Calculated properties

Compound	System	Method	Remark	Result
ZnO	diffusion of Zn-site In via Zn vacancies, -1 charge state	DFT-HSE06	this method missed its lab check	hopping barrier within the (0 0 1) plane 1.22 eV
AlN	diffusion of interstitial In, +3 charge state	RPA+ on HSE06's orbitals	r2SCAN's barrier changed by +0.38 eV from the smaller supercell to the larger, so it may not be converged in the cell's size; In r2SCAN a form with the displaced host atom further from the guest, or the host further rearranged, lies up to 0.3 eV below the lowest compact form; r2SCAN's value in the smaller cell, where this and the later corrections are taken, differs from the larger cell's by 0.31 eV; this method missed its lab check	hopping barrier within the (0 0 1) plane 2.01 eV
zinc-blende ZnS	diffusion of interstitial H, +1 charge state	RPA+ on r2SCAN's orbitals	this method missed its lab check	migration energy for three-dimensional diffusion 0.67 eV